Compound, Space group, Method, Result
As2Na2Th, "P-3m1, trigonal", DFT (PBEsol), static k value 21.7
Al2Ba2Cd3Si2Zn, "C2, monoclinic", DFT (PBEsol), formation energy -0.29 eV per atom
AsK, "P212121, orthorhombic", r2SCAN+rVV10 shifted to the HSE06 gap, calculated excess of the optical onset over the energy gap 0.02 eV; direct optical absorption onset E_onset at 10 μm⁻¹ 2.00 eV; optical absorption coefficient for vertical transitions at a wavelength of 589 nm 13 per μm; photovoltaic efficiency limit of a 0.5 μm film from direct optical transitions 32.3 %
BaH4I2O10·2H2O, C2/c, r2SCAN shifted to the HSE06 gap, n(589 nm) at 35° from the a axis 1.74; refractive index for 589 nm light polarised parallel to the b-axis 1.79; refractive index at 589 nm at 40° to the c axis 1.80
RuAl(110) on top of ZrO2(100) (polar orthorhombic hafnia structure), -, r2SCAN+rVV10, interface distance d_int 1.59 Å
CaPdAgGe2, I-4m2, r2SCAN meta-GGA, g(E_F) 0.42 per eV per atom
AgCl6MnV, "P-31c, trigonal", r2SCAN+U, electron band mass 5.40 m_e
Al4HfTa, "F-43m, cubic", r2SCAN meta-GGA, shear modulus G 103 GPa; modulus of elasticity in tension 250 GPa; Poisson's ratio ν 0.21; crystallographic density D_x 7.94 g cm⁻³; B 143 GPa; universal anisotropy 0.04